Simulation summary

Calculations on Ti2Ta3Mo4 (P-3m1) with DFT-r2SCAN yield an Im ε_inter at ħω = 3 eV of 20 and an Im ε_inter at ħω = 5 eV of 19.
Calculations on intermetallic NbNi3Al2 (P4/mmm, no. 123) with DFT-r2SCAN yield an Im ε_inter at ħω = 0.5 eV of 37, an Im ε_inter at ħω = 0.75 eV of 21, an Im ε_inter at ħω = 1 eV of 17, an Im ε_inter at ħω = 1.25 eV of 16, an Im ε_inter at ħω = 1.5 eV of 14 and an Im ε_inter at ħω = 2 eV of 9.6.
Calculations on intermetallic Ca2PtZn6 (P-3m1, no. 164) with DFT-r2SCAN yield an Im ε_inter at ħω = 0.5 eV of 114, an Im ε_inter at ħω = 0.75 eV of 57, an Im ε_inter at ħω = 1 eV of 41, an Im ε_inter at ħω = 1.25 eV of 32, an Im ε_inter at ħω = 1.5 eV of 30 and an Im ε_inter at ħω = 2 eV of 16.
Calculations on intermetallic Ca3CuAg (P2_1/m, no. 11) with DFT-r2SCAN yield an Im ε_inter at ħω = 3 eV of 3.1 and an Im ε_inter at ħω = 5 eV of 2.7.